DFT results

Compound	Space group	Case	Functional	Result
C15 TaV2	-	+3% (001) biaxial strain	r2SCAN	ab-plane electron-phonon resistivity at 300 K 108.2 uOhm cm; phonon-limited resistivity along the c axis at 300 K 82.95 uOhm cm; λep 0.783; mean free path le of conduction electrons at 300 K 1.730 nm
Ga5Na3S6	No. 12	-	r2SCAN	density 3.36 g/cm3; energy relative to competing phases 62 meV per atom; E_coh 3.44 eV atom⁻¹